When orthorhombic CoGeO4 (Cmmm) is calculated with r2SCAN meta-GGA, the volumetric mass density is 6.01 g/cm³, the energy above the convex hull of competing phases is 55 meV atom⁻¹, the cohesion energy is 4.74 eV/atom and the DOS at the Fermi level is 0.08 per eV per atom.
When rhombohedral MnFeCo4Ga2 (R-3m) is calculated with r2SCAN meta-GGA, the shear modulus G is 98.5 GPa, the elastic modulus is 252 GPa, the Poisson's ratio σ is 0.28, the volumetric mass density is 8.82 g/cm³, the bulk modulus −V(∂P/∂V) is 188 GPa and the universal anisotropic index is 1.7.
When orthorhombic PbB4O7 (Pmn2_1) is calculated with PBE0, the formation energy from the elements is -2.33 eV/atom. In experiments on PbB4O7 (Pmn21), the formation enthalpy is -2858 kJ/mol (298 K).
When the (11-20) surface plane of Chevrel-phase Mo3S4 (S-terminated, with MoS beneath) is calculated with r2SCAN meta-GGA, the vertical relaxation of surface sulfur (negative towards the centre of the slab) is 0.10 Å.